Simulation summary

compound; space group; functional; remark; result
hexagonal Ba2PdAuSb2 (barium palladium gold antimonide); P-6m2; r2SCAN+rVV10; -; bulk modulus B 56 GPa
orthorhombic Cu2CdGeTe2S2; Fmm2; r2SCAN+SOC; The undoped crystal's own electrons and holes change the coefficient by 10 μV/K or more up to 10¹⁸ per cm³ at 300 K, up to 10¹⁹ at 600 K and up to 10²⁰ at 900 K, and the second set's often at heavier doping and lower temperature too. Those values, of which some even have their sign reversed, hang on the gap, and on giving electrons and holes the same relaxation time. r2SCAN usually makes a gap too narrow. HSE06 gives these bands a gap of 0.72 eV; "c-axis electrical conductivity per relaxation time σ/τ of the undoped material at 300 K 0.020 ×10¹⁸ per Ω m s; c-axis electrical conductivity per relaxation time σ/τ of the undoped material at 600 K 0.44 ×10¹⁸ per Ω m s; c-axis electrical conductivity per relaxation time σ/τ of the undoped material at 900 K 1.6 ×10¹⁸ per Ω m s"